Computed values

HSEsol predicts that the (110) face of nantokite (CuCl) (9.6 Å thick layer) (remark: doubtful: the cells may differ in a second way, such as a distortion that only some of them made, so their differences needn't come from the stated change) has a surface ionisation energy of 6.6 eV.

r2SCAN meta-GGA gives a (110)-oriented SnPbS$_{2}$ surface [P4/mmm, tetragonal] (11.7 Å thick layer) a surface ionisation energy of 4.3 eV.

optB88-vdW gives the (110) surface of MgHfN2 [I-42d] (6.9 Å film) a surface ionisation energy of 3.8 eV.

GGA-PBE gives a (010)-oriented Ga$_{3}$PAs$_{2}$ surface [Imm2, orthorhombic] (12.0 Å thick layer) a surface ionisation energy of 5.0 eV.

PBE+D3(BJ) gives a (11$\bar{2}$0)-oriented Al$_{2}$NP surface [R3m, rhombohedral] (5.2 Å thick layer) a surface ionisation energy of 5.1 eV.

SCAN gives a (110)-oriented Si-I surface (H-capped slab of thickness 13.6 Å) a surface ionisation energy of 4.9 eV.

r2SCAN+D3(BJ) predicts that a sheet of WSTe (two layers, parallel, S over Te) (remark: doubtful) has an ionisation energy of 3.1 eV.

DFT-LDA gives a freestanding sheet of monoclinic InSe (2 monolayers) a surface ionisation energy of 5.7 eV.

MS2 gives a (110)-oriented zinc-blende AlP surface (5.8 Å thick layer) a surface ionisation energy of 5.8 eV.

PBE+D3(BJ) gives a sheet of WSeTe (remark: doubtful) an ionisation energy of 4.6 eV.

r2SCAN meta-GGA predicts that a (10$\bar{1}$4)-oriented alpha-NaAlO$_{2}$ surface [R$\bar{3}$m, rhombohedral] has a surface ionisation energy of 5.4 eV.

HSE06@PBE predicts that a (11$\bar{2}$0)-oriented MgZn$_{3}$S$_{4}$ surface [P3m1, trigonal] (7.7 Å thick layer) has a surface ionisation energy of 7.1 eV.

GGA-PBEsol predicts that a freestanding sheet of As$_{4}$Se$_{3}$S$_{3}$ (uniaxial ε = +2% along the shortest lattice translation) (remark: doubtful) has an ionisation energy of 5.4 eV.

PW91 gives a freestanding sheet of MoW$_{3}$S$_{2}$Se$_{6}$ (ε$_{biax}$ = +1.5% in plane) (remark: doubtful) an ionisation energy of 5.3 eV.

r2SCAN+D4 gives a (001)-oriented CuXeI surface [P4/nmm, tetragonal] a surface ionisation energy of 4.9 eV.

HSE06@PBE predicts that a (11$\bar{2}$0)-oriented KInS$_{2}$ surface [R$\bar{3}$m, rhombohedral] (5.8 Å thick layer) has a surface ionisation energy of 5.3 eV.